Simulation summary

| crystal | space group | theory | heat of formation [eV atom⁻¹] |
|---|---|---|---|
| rhombohedral BaSr2Al4O9 | R-3m | MACE-MPA-0+D3(BJ) (machine-learned potential) | -3.09 |
| Ta5Nb2Te | P4/nmm | r2SCAN | -0.12 |
| Hf3Zr2N4 | C2/m | r2SCAN | -1.73 |
| monoclinic K2Li2CeSe4 | C2/m | r2SCAN+rVV10 | -1.63 |